Sr₃Al₂P₄ in C2/c, electrons as charge carriers by HSE06 with spin–orbit coupling → Seebeck coefficient at 600 K (doping 1e+18 per cm³) -582 μV/K, Seebeck coefficient at 600 K (doping 1e+19 per cm³) -387 μV/K, Seebeck coefficient at 600 K (doping 1e+20 per cm³) -213 μV/K, Seebeck coefficient at 600 K (doping 1e+21 per cm³) -100 μV/K
LaC8 in P6/mmm by MACE-MPA-0 (machine-learned potential) → formation energy -0.18 eV/atom
Mg₂Pd₈Si in Immm by r2SCAN → nearest neighbours (Pd–Si) 2.32 Å, nearest neighbours (Mg–Pd) 2.71 Å, nearest neighbours (Pd–Pd) 2.73 Å
Sc₂Ni₂GeTe in I4̄2d by r2SCAN → density 6.39 g/cm³, energy above competing phases 21 meV/atom, cohesive energy 4.82 eV/atom